[r2SCAN] YRhIrGe₂ [P4/nmm]: energy above the convex hull = 37 meV per atom, crystal binding energy relative to isolated atoms = 5.75 eV atom⁻¹, total density of states (TDOS) at EF = 0.52 per eV per atom, bare Sommerfeld coefficient = 6.10 mJ/(mol K²), density = 10.01 g/cc, ΔEf with SOC = -0.855 eV atom⁻¹